First-principles data

We ran r2SCAN on Pt$_6$LaB$_2$ in No. 166 and found that its unit cell volume (hexagonal axes, 27 atoms) is 425.8 Å³.

We ran PET-OMat-S (machine-learned potential) on MoNbN$_2$ in No. 187 and found that its unit cell volume (Z = 1) is 42.50 Å³.

We ran LDA on ilmenite NaBiO3 in R-3 and found that its unit cell volume (hexagonal axes) is 418.6 Å³ and its number of atoms in the cell is 30.

We ran PBE on matlockite-type LaOI and found that its unit cell volume (Z = 2) is 176.6 Å³.

We ran r²SCAN+rVV10 on Ta8HgSe in P4/nmm and found that its unit cell volume (Z = 2) is 367.4 Å³ and its volume per atom is 18.37 Å³.

When Li2Cd3SiAs4 in I-42m is calculated with r2SCAN, the unit cell volume is 445.0 Å³ and the number of formula units Z is 2.

We ran rev-vdW-DF2 on Ni$_2$SrBaSi$_2$ in No. 99 and found that its unit cell volume is 146.5 Å³ and its number of formula units Z is 1.

We ran r²SCAN+rVV10 on CdSmCsSe$_3$ in No. 63 and found that its unit cell volume (Z = 4) is 763.4 Å³.

When SnAuZr$_6$ in No. 200 is calculated with r2SCAN, the unit cell volume is 172.2 Å³ and the number of atoms in the cell is 8.

We ran r2SCAN on Ga$_5$Mg$_2$ in No. 139 and found that its unit cell volume (Z = 4) is 517.2 Å³ and its volume per atom is 18.47 Å³.

When ordered Cd$_{0.75}$Zn$_{0.25}$Te$_{0.25}$Se$_{0.75}$ in No. 160 is calculated with Stillinger-Weber (force field), the unit cell volume (hexagonal axes, 24 atoms) is 668.9 Å³ and the volume per atom is 27.87 Å³.

We ran PBEsol on zircon-type VEuO$_4$ and found that its unit cell volume is 330.7 Å³ and its number of atoms in the cell is 24.

When Sc$_2$S$_3$ in No. 148 is calculated with r2SCAN, the unit cell volume (hexagonal axes, 30 atoms) is 652.5 Å³ and the volume per atom is 21.75 Å³.

We ran PBEsol on AlGa$_2$As$_3$ in No. 44 and found that its unit cell volume is 276.1 Å³ and its number of atoms in the cell is 12.

We ran PBEsol on GaPt$_5$ in No. 65 and found that its unit cell volume (12 atoms) is 178.0 Å³ and its volume per atom is 14.84 Å³.

We ran r²SCAN+rVV10 on cubic BiNa$_3$ and found that its unit cell volume (Z = 4) is 429.1 Å³.

We ran PBEsol on CaZn4O5 in I4/mmm and found that its unit cell volume is 210.5 Å³ and its number of atoms in the cell is 20.

When PdNiCa$_2$Ge$_2$ in No. 115 is calculated with r2SCAN, the unit cell volume (Z = 1) is 121.3 Å³ and the volume per atom is 20.21 Å³.

We ran PBEsol on CoMn$_5$ in No. 65 (remark: doubtful: the run may have ended in a false, metastable or unconverged electronic or spin state) and found that its unit cell volume is 122.8 Å³ and its number of formula units Z is 2.

We ran mBEEF on ordered Cd$_{0.2}$Mg$_{0.8}$S$_{0.6}$Te$_{0.4}$ in No. 44 and found that its unit cell volume is 540.9 Å³ and its number of atoms in the cell is 20.

We ran PET-OMAD-S (machine-learned potential) on Ca4Ir2PdPtZn2 in Cm and found that its unit cell volume (Z = 2) is 401.1 Å³ and its volume per atom is 20.06 Å³.

We ran r2SCAN on Sr3HfTiMnO9 in P3m1 and found that its unit cell volume (Z = 1) is 182.6 Å³.

We ran rev-vdW-DF2 on NbPt4S6Se4 in P3m1 and found that its unit cell volume (Z = 1) is 295.2 Å³.

When LaB$_4$ in No. 127 is calculated with r2SCAN, the unit cell volume (Z = 4) is 224.6 Å³.